Simulation summary

Formula; Symmetry; Functional; Result
VRh₃; P6₃/mmc; PBEsol; "unit cell volume 105.7 Å³; number of formula units Z 2; volume per atom 13.21 Å³"
SnGe₃O₈; C2/m; rigid-ion Morse (force field); "unit cell volume 240.0 Å³; number of formula units Z 2"
Ta₃Sn₂PbSe₆; P-62m; r2SCAN+SOC; "volume of the unit cell 288.9 Å³; number of formula units Z 1; volume per atom 24.08 Å³"
KLaPd2; Pmmn; r2SCAN; "unit-cell volume 225.8 Å³; number of atoms in the cell 8"
MnRhAl₂; I4/mmm; r2SCAN; "volume of the unit cell (Z = 2) 109.2 Å³; volume per atom 13.65 Å³"
Pt₂Se₃; R-3m; rVV10; "unit cell volume (hexagonal axes) 313.1 Å³; number of atoms in the cell 15"
Rb2K2BeAsP; R3m; PBEsol; "unit cell volume (hexagonal axes) 721.4 Å³; number of formula units Z 3"
Mg₄SnSiO₈; C2/m; PBEsol; cell volume (28 atoms) 298.0 Å³